crystal	space group	theory	result
K2U3O8(IO3)4	P-1, no. 2	r2SCAN	electron polaron level below the CBM 1.49 eV; self-trapping energy EST for electrons 0.73 eV
monoclinic aluminum niobate	-	r2SCAN	electron polaron level below the CBM 1.20 eV; self-trapping energy EST for electrons 0.38 eV; self-trapping energy EST of an electron polaron on a metal or metalloid atom 0.38 eV
α-sodium metavanadate	-	r²SCAN+rVV10	electron polaron level below the CBM 1.53 eV; self-trapping energy EST for electrons 0.66 eV; energy level below the CBM of an electron self-trapped on V 1.53 eV
Hf4As8O27	P1, no. 1	r2SCAN	electron polaron level below the CBM 2.78 eV; self-trapping energy EST for electrons 1.40 eV; self-trapping energy EST of an electron polaron on a metal or metalloid atom 1.40 eV